r2SCAN+rVV10 predicts that La3RuI3 in P21/m has a states at the Fermi level of 0.15 per eV per atom.
r²SCAN predicts that Pt4Sn5 in P6_3/mmc has a states at the Fermi level of 0.31 per eV per atom.
r²SCAN predicts that ZrMn2Ni9 in P4/mmm has a states at the Fermi level of 0.53 per eV per atom.
r²SCAN gives Ba2Sr3Mg4 in P-3m1 a states at the Fermi level of 0.97 per eV per atom.